compound & space group & system & functional & remark & result \\
\hline
ordered InAs$_{0.75}$P$_{0.25}$ & Pmm2, orthorhombic & substitutional Cr on the In site, 1b (0, 0.5, 0.02) & r2SCAN+rVV10 with HSE06 band edges & - & no. of unpaired electrons for defect charge +1 2; no. of unpaired electrons for defect charge 0 3 \\
LuNbO4 & P2/c & Mg on Lu's site & r2SCAN with HSE06 band edges & further charges may be stable & no. of unpaired electrons for defect charge +3 0.00; no. of unpaired electrons for defect charge 0 1; no. of unpaired electrons for defect charge -1 0.00 \\
PdZnSr$_{2}$O$_{5}$ & Cmc2$_{1}$, orthorhombic & substitutional Al on the Zn site & r2SCAN with HSE06 band edges & further charges may be stable & no. of unpaired electrons for defect charge +1 0.00; no. of unpaired electrons for defect charge 0 1 \\
lithium hexatitanate (Li$_{2}$Ti$_{6}$O$_{13}$) & C2/m, monoclinic & substitutional F on the O site, Wyckoff position 4i (0.16, 0, 0.9) & r2SCAN with HSE06 band edges & further charges may be stable & no. of unpaired electrons for defect charge +1 0.00; no. of unpaired electrons for defect charge 0 1 \\
Ca$_{3}$Si$_{8}$P$_{14}$ & P2$_{1}$/c, monoclinic & substitutional Se on the P site, 4e Wyckoff site, (x, y, z) = (0.41, 0.1, 0.29) & r2SCAN with HSE06 band edges & - & no. of unpaired electrons for defect charge +1 0.00; no. of unpaired electrons for defect charge 0 1; no. of unpaired electrons for defect charge -1 0.00 \\
orthorhombic iron disilicide & - & substitutional In on the Si site, Wyckoff site 16g, x = 0.13, y = 0.23, z = 0.45 & r2SCAN with HSE06 band edges & - & no. of unpaired electrons for defect charge 0 1; no. of unpaired electrons for defect charge -1 0.00 \\
ordered In$_{0.25}$Ga$_{0.75}$N & P3m1, trigonal & substitutional Ni on the Ga site, Wyck. 1b, frac. coords. 1/3 2/3 0.26 & r2SCAN with HSE06 band edges & further charges may be stable & no. of unpaired electrons for defect charge 0 3; no. of unpaired electrons for defect charge -1 2 \\
praseodymium oxybromide (PrOBr) & P4/nmm, tetragonal & substitutional N on the O site & r2SCAN+rVV10 with HSE06 band edges & - & no. of unpaired electrons for defect charge +2 1; no. of unpaired electrons for defect charge 0 1; no. of unpaired electrons for defect charge -1 0.00 \\
ScVO$_{8}$Se$_{2}$ & P2$_{1}$/c, monoclinic & vanadium-on-Sc antisite & r2SCAN with HSE06 band edges & - & no. of unpaired electrons for defect charge +2 0.00; no. of unpaired electrons for defect charge +1 1; no. of unpaired electrons for defect charge 0 2; no. of unpaired electrons for defect charge -1 3 \\
2H-tungsten disulfide & - & H interstitial & r2SCAN+rVV10 with HSE06 band edges & - & no. of unpaired electrons for defect charge +1 0.00; no. of unpaired electrons for defect charge 0 1; no. of unpaired electrons for defect charge -1 0.00 \\
Rb2MoO2F4 & Ama2 & F vacancy, site 8c at 0.07 0.38 0.74 & r2SCAN with HSE06 band edges & - & no. of unpaired electrons for defect charge +1 0.00; no. of unpaired electrons for defect charge 0 1 \\
potassium germanyl phosphate (KGeO(PO$_{4}$)) & Pna2$_{1}$, orthorhombic & native K interstitial & r2SCAN with HSE06 band edges & further charges may be stable & no. of unpaired electrons for defect charge +1 0.00; no. of unpaired electrons for defect charge 0 1 \\
Sc$_{2}$Se$_{2}$S & C2/m, monoclinic & native Se interstitial & r2SCAN with HSE06 band edges & - & no. of unpaired electrons for defect charge +2 0.00; no. of unpaired electrons for defect charge +1 1; no. of unpaired electrons for defect charge 0 0.00 \\
La$_{5}$O$_{2}$NS$_{4}$ & C2/m, monoclinic & substitutional C on the O site, Wyckoff position 4i (0.5, 0, 0.09) & r2SCAN with HSE06 band edges & further charges may be stable & no. of unpaired electrons for defect charge +3 1; no. of unpaired electrons for defect charge +2 0.00; no. of unpaired electrons for defect charge 0 0.00; no. of unpaired electrons for defect charge -1 1; no. of unpaired electrons for defect charge -2 0.00 \\
rubidium titanyl phosphate (RbTiO(PO$_{4}$)) & Pna2$_{1}$, orthorhombic & substitutional Nb on the Ti site, 4a (0.13, 0.5, 0.57) & r2SCAN with HSE06 band edges & - & no. of unpaired electrons for defect charge +1 0.00; no. of unpaired electrons for defect charge 0 1 \\
NdBa$_{2}$SbO$_{6}$ & R$\bar{3}$, rhombohedral & vacant Ba site & r2SCAN with HSE06 band edges & - & no. of unpaired electrons for defect charge +1 1; no. of unpaired electrons for defect charge 0 0.00; no. of unpaired electrons for defect charge -1 1; no. of unpaired electrons for defect charge -2 0.00 \\
orthorhombic Y2TiO5 & Pnma & interstitial Ti & r2SCAN with HSE06 band edges & further charges may be stable & no. of unpaired electrons for defect charge +4 0.00; no. of unpaired electrons for defect charge +3 1; no. of unpaired electrons for defect charge +2 2; no. of unpaired electrons for defect charge +1 1 \\
scandium vanadate (ScVO$_{4}$) & Cmcm, orthorhombic & vacant O site, on the 8f position with (x, y, z) = (0, 0.24, 0.04) & r2SCAN with HSE06 band edges & further charges may be stable & no. of unpaired electrons for defect charge +2 0.00; no. of unpaired electrons for defect charge +1 1 \\
cubic boron arsenide & - & vacant B site & r2SCAN with HSE06 band edges & further charges may be stable & no. of unpaired electrons for defect charge 0 1; no. of unpaired electrons for defect charge -1 0.00; no. of unpaired electrons for defect charge -2 1 \\
AlCa$_{3}$N$_{3}$ & P2$_{1}$/c, monoclinic & substitutional Fe on the Al site & r2SCAN with HSE06 band edges & further charges may be stable & no. of unpaired electrons for defect charge +3 2; no. of unpaired electrons for defect charge +1 4; no. of unpaired electrons for defect charge 0 5; no. of unpaired electrons for defect charge -1 4; no. of unpaired electrons for defect charge -2 3 \\
KBH4 & P42/nmc & Ba on K's site & r2SCAN with HSE06 band edges & - & no. of unpaired electrons for defect charge +1 0.00; no. of unpaired electrons for defect charge 0 1 \\
WLu$_{2}$O$_{6}$ & P2/c, monoclinic & substitutional F on the O site, Wyckoff site 4g, x = 0.01, y = 0.14, z = 0.89 & r2SCAN with HSE06 band edges & further charges may be stable & no. of unpaired electrons for defect charge +1 0.00; no. of unpaired electrons for defect charge 0 1 \\
ScWN3 & P21/m & Sc vacancy & r2SCAN with HSE06 band edges & - & no. of unpaired electrons for defect charge +3 0.00; no. of unpaired electrons for defect charge +2 1; no. of unpaired electrons for defect charge +1 0.00; no. of unpaired electrons for defect charge -3 0.00 \\
Zn2MoO4(TeO3) & P21 & Mo on Te's site & r2SCAN with HSE06 band edges & - & no. of unpaired electrons for defect charge +2 0.00; no. of unpaired electrons for defect charge +1 1; no. of unpaired electrons for defect charge 0 2 \\